First-principles data

We ran MS-B86bl on Pr2O2Se (P-3m1) (remark: other calculations of this phase find no net moment) and found that its total spin moment is 4.0 μB/formula unit. We ran vdW-DF2 on Mn3B4 (Immm) and found that its total spin moment is 2.18 μB/formula unit.